First-principles data

1. CaZnAl2 (Cmcm): r²SCAN cell volume V (32 atoms) 649.9 Å³
2. monoclinic FeLiNaI₅ (C2/c, No. 15): r2SCAN+U+rVV10 cell volume V 1176 Å³, number of atoms in the cell 32
3. CoAlO3 (R3c): r²SCAN cell volume V (hexagonal axes) 254.4 Å³, number of formula units Z 6
4. inverse spinel SnZn₂O₄ (Imma, No. 74): PET-OMat-S (machine-learned potential) cell volume V 340.0 Å³, number of atoms in the cell 28
5. K2ZnBr4 (P21/m): r2SCAN+rVV10 cell volume V (Z = 2) 447.3 Å³
6. orthorhombic Mn₂Cr₂TiHf (Imm2, No. 44): r²SCAN cell volume V 179.9 Å³, number of formula units Z 2
7. Sn2SiGeO8 (Pm): GGA-PBE cell volume V 128.3 Å³, number of atoms in the cell 12, volume per atom 10.69 Å³
8. RhPt2 (Pnma): r²SCAN cell volume V (12 atoms) 178.4 Å³, volume per atom 14.87 Å³
9. trigonal BaSi₂: r²SCAN cell volume V (3 atoms) 76.54 Å³
10. rhombohedral Ni₁₂SrSi₆ (R3̄m, No. 166): GGA-PBE cell volume V (hexagonal axes, 57 atoms) 750.1 Å³
11. spinel Ga₂CoO₄: r²SCAN cell volume V 580.2 Å³, number of formula units Z 8, volume per atom 10.36 Å³
12. cubic RuSi₂ (Fm3̄m, No. 225): r²SCAN cell volume V 179.8 Å³, number of formula units Z 4
13. Co3Pt4Ni (I4/mmm): r²SCAN cell volume V (Z = 2) 212.8 Å³
14. orthorhombic Al₄Ag₂AsPS₄ (Pmc2₁, No. 26): r²SCAN cell volume V (Z = 2) 514.8 Å³, volume per atom 21.45 Å³
15. tetragonal Co₂Fe₃ (I4/mmm, No. 139): PET-OMat-S (machine-learned potential) cell volume V 115.1 Å³, number of formula units Z 2, volume per atom 11.51 Å³
16. hexagonal FeS (P6₃/mmc, No. 194): CHGNet 0.3.0 (machine-learned potential) cell volume V 48.32 Å³, number of atoms in the cell 4
17. tetragonal Tl₂CaSi₂ (P4mm, No. 99): GGA-PBEsol cell volume V 142.1 Å³, number of atoms in the cell 5
18. gamma-GaSe (R3m, No. 160): PBE+D3(BJ) cell volume V (hexagonal axes) 293.0 Å³, number of atoms in the cell 12
19. trigonal TiSb₂O₆F₂ (P3̄, No. 147): rVV10 cell volume V (Z = 1) 173.5 Å³, volume per atom 15.77 Å³
20. orthorhombic TlHg₂CsSe₄ (I222, No. 23): PBEsol+D3(BJ) cell volume V 488.8 Å³, number of atoms in the cell 16, volume per atom 30.55 Å³
21. Mg2Hg4TeSSe4 (C2/m): r²SCAN cell volume V (24 atoms) 558.9 Å³
22. hexagonal NbB₄ (P6₃/mmc, No. 194): SCAN cell volume V 87.33 Å³, number of formula units Z 2
23. W2TiSi2C5 (P3m1): r²SCAN cell volume V 119.2 Å³, number of atoms in the cell 10
24. tetragonal AlZn₂Zr₂ (I4/mmm, No. 139): r²SCAN cell volume V 177.3 Å³, number of formula units Z 2, volume per atom 17.73 Å³